{"compound": "orthorhombic ScReOs", "space_group": "Cmcm, orthorhombic", "method": "r2SCAN", "density [g/cm³]": 13.88, "energy above competing phases [meV/atom]": -29, "cohesive energy [eV/atom]": 6.99, "states at Fermi level [per eV per atom]": 0.62}
{"compound": "Cs2PdCl6", "space_group": "Fm-3m", "method": "r2SCAN+rVV10", "density [g/cm³]": 3.75, "energy above competing phases [meV/atom]": -77, "cohesive energy [eV/atom]": 3.07}
{"compound": "orthorhombic CsCu2TaSe4", "space_group": "Ama2, orthorhombic", "method": "r2SCAN+rVV10", "density [g/cm³]": 5.79, "cohesive energy [eV/atom]": 4.41}
{"compound": "tetragonal LaCoSi", "space_group": "P4/nmm, tetragonal", "method": "r2SCAN", "density [g/cm³]": 6.18, "energy above competing phases [meV/atom]": -68, "cohesive energy [eV/atom]": 5.08, "states at Fermi level [per eV per atom]": 0.27}
{"compound": "trigonal PtTe2 (platinum ditelluride)", "space_group": "P-3m1, trigonal", "method": "vdW-DF-cx", "density [g/cm³]": 10.18, "states at Fermi level [per eV per atom]": 0.46, "measured": "density = 10.16 g/cm³ (moncheite)"}
{"compound": "SmErCl6", "space_group": "P-3", "method": "r2SCAN", "density [g/cm³]": 4.53, "energy above competing phases [meV/atom]": 29}
{"compound": "tetragonal Na2PtPb4", "space_group": "P4/mmm, tetragonal", "method": "r2SCAN", "density [g/cm³]": 9.39, "cohesive energy [eV/atom]": 2.95, "states at Fermi level [per eV per atom]": 0.39}
{"compound": "tetragonal Ba2Hg", "space_group": "I4/mmm, tetragonal", "method": "r2SCAN", "density [g/cm³]": 5.75, "cohesive energy [eV/atom]": 1.95, "states at Fermi level [per eV per atom]": 1.02}
{"compound": "tetragonal Sr2MnIrO6", "space_group": "I4/m, tetragonal", "method": "r2SCAN+U", "density [g/cm³]": 7.08, "states at Fermi level [per eV per atom]": 0.392}
{"compound": "monoclinic ordered Hf0.5Zr0.5F4", "space_group": "C2, monoclinic", "method": "rev-vdW-DF2", "density [g/cm³]": 6.09, "energy above competing phases [meV/atom]": 38}
{"compound": "tetragonal FeBeSi", "space_group": "I4mm, tetragonal", "method": "r2SCAN", "density [g/cm³]": 5.40, "cohesive energy [eV/atom]": 4.63, "measured": "FeBeSi (Γ): density = 5.13 g/cm³"}
{"compound": "triclinic Fe2CrSbO6", "space_group": "P1, triclinic", "method": "r2SCAN+U", "density [g/cm³]": 5.76}
{"compound": "triclinic NaSbBr2F2", "space_group": "P-1, triclinic", "method": "r2SCAN", "density [g/cm³]": 3.78, "cohesive energy [eV/atom]": 3.19}
{"compound": "orthorhombic CsTaO2(OH)2", "space_group": "Ama2, orthorhombic", "method": "r2SCAN", "density [g/cm³]": 6.43, "cohesive energy [eV/atom]": 5.20}
{"compound": "Ba2ScGaS5", "space_group": "Ima2", "method": "r2SCAN", "density [g/cm³]": 3.85, "energy above competing phases [meV/atom]": 32, "cohesive energy [eV/atom]": 4.82}
{"compound": "Rb2Te9", "space_group": "C2", "method": "r2SCAN+rVV10", "density [g/cm³]": 5.32, "energy above competing phases [meV/atom]": 148, "cohesive energy [eV/atom]": 2.46}
{"compound": "monoclinic InGaPAs", "space_group": "Pm, monoclinic", "system": "(1,1) superlattice", "method": "PBE", "density [g/cm³]": 4.822, "mean distance to the nearest neighbour [Å]": 2.478, "lattice constant a [Å]": 5.871, "lattice constant b [Å]": 4.125, "lattice constant c [Å]": 8.260, "β of the conventional cell [°]": 90.01}
{"compound": "tetragonal LaCr2Si2C", "space_group": "P4/mmm, tetragonal", "method": "r2SCAN", "density [g/cm³]": 5.74, "energy above competing phases [meV/atom]": 26, "cohesive energy [eV/atom]": 5.06, "states at Fermi level [per eV per atom]": 0.45}
{"compound": "trigonal Ca2MnO3", "space_group": "P-3m1, trigonal", "method": "r2SCAN+U", "density [g/cm³]": 3.97, "energy above competing phases [meV/atom]": 21}
{"compound": "hexagonal ScNi4B", "space_group": "P6/mmm, hexagonal", "method": "r2SCAN", "density [g/cm³]": 7.03, "energy above competing phases [meV/atom]": 12, "cohesive energy [eV/atom]": 5.25, "states at Fermi level [per eV per atom]": 0.42}
{"compound": "monoclinic BiSbS3", "space_group": "P2_1/m, monoclinic", "method": "r2SCAN", "density [g/cm³]": 5.26, "energy above competing phases [meV/atom]": 52, "cohesive energy [eV/atom]": 3.05}
{"compound": "monoclinic B2O3 (boron oxide)", "space_group": "Cm, monoclinic", "system": "without spin polarization", "method": "r2SCAN+rVV10", "density [g/cm³]": 1.82, "cohesive energy [eV/atom]": 6.76, "measured": "B2O3 (amorphous, vitreous): density = 1.8766 g/cm³ (273 K); B2O3 (hexagonal, P3121): cohesive energy = 6.4718 eV per atom (0 K)"}
{"compound": "rhombohedral Ag3SCl", "space_group": "R32, rhombohedral", "method": "r2SCAN", "density [g/cm³]": 5.87, "energy above competing phases [meV/atom]": 34, "cohesive energy [eV/atom]": 2.88}
{"compound": "orthorhombic LaNi4Ga", "space_group": "Cmmm, orthorhombic", "method": "r2SCAN+rVV10", "density [g/cm³]": 8.53, "energy above competing phases [meV/atom]": -32, "cohesive energy [eV/atom]": 4.89, "states at Fermi level [per eV per atom]": 0.37}
{"compound": "hexagonal Zr6OsBi2", "space_group": "P-6, hexagonal", "method": "r2SCAN", "density [g/cm³]": 9.20, "energy above competing phases [meV/atom]": 91, "cohesive energy [eV/atom]": 5.55, "states at Fermi level [per eV per atom]": 0.69}
{"compound": "tetragonal NbMoTe", "space_group": "P4/nmm, tetragonal", "method": "r2SCAN+rVV10", "density [g/cm³]": 8.44, "cohesive energy [eV/atom]": 5.28, "states at Fermi level [per eV per atom]": 0.50}
{"compound": "monoclinic BaSbCl", "space_group": "P2_1/m, monoclinic", "system": "without spin polarization", "method": "HSEsol", "density [g/cm³]": 5.31}
{"compound": "monoclinic Li2AlRhO4", "space_group": "Cm, monoclinic", "system": "without spin polarization", "method": "r2SCAN+U", "density [g/cm³]": 4.85}
{"compound": "cubic Y3MgAg4", "space_group": "Im-3m, cubic", "method": "r2SCAN", "density [g/cm³]": 6.59, "energy above competing phases [meV/atom]": 68, "states at Fermi level [per eV per atom]": 0.63}
{"compound": "MnInO3", "space_group": "R3", "method": "r2SCAN+U", "density [g/cm³]": 6.36, "energy above competing phases [meV/atom]": 48}
{"compound": "beta-stannous fluoride", "method": "vdW-DF-cx", "density [g/cm³]": 5.01, "measured": "SnF2 (C2/c): density = 4.85 g/cm³ (293 K)"}
{"compound": "antifluorite potassium telluride", "system": "biaxially strained by -1% in the (001) plane", "method": "PBEsol", "density [g/cm³]": 2.624, "mean distance to the nearest neighbour [Å]": 3.484, "shortest distance from Te to its first shell of neighbours [Å]": 3.484, "longest distance from Te to its first shell of neighbours [Å]": 3.484, "strain normal to the (001) plane [%]": 0.801, "measured": "unstrained K2Te (fluorite, Fm-3m): density = 2.51 g/cm³ (X-ray)"}